First-principles data

At the PBE level, Ge3Si13 (Cm) shows a conventional cell volume of 674.6 Å³ and a number of atoms in the cell of 32.

At the rev-vdW-DF2 level, Ge4Se3S (P-1) shows a conventional cell volume of 365.9 Å³ and a number of formula units Z of 2.

According to LDA, B2 NiAl has a conventional cell volume (Z = 1) of 22.50 Å³.

At the r2SCAN level, CrFeIr2 (I-4m2) shows a conventional cell volume of 107.0 Å³, a number of atoms in the cell of 8 and a volume per atom of 13.38 Å³.

At the PBEsol level, ordered Na3AlAs1.5P0.5 (Cm) shows a conventional cell volume of 564.1 Å³ and a number of atoms in the cell of 24.

According to r2SCAN, Lu2O2Te (P-3m1) has a conventional cell volume of 89.17 Å³ and a number of formula units Z of 1.

At the PBEsol level, IrNiP (P4/nmm) shows a conventional cell volume (Z = 2) of 71.56 Å³.

According to PBE, BaNi2Si2 (I4/mmm) has a conventional cell volume (Z = 2) of 196.1 Å³.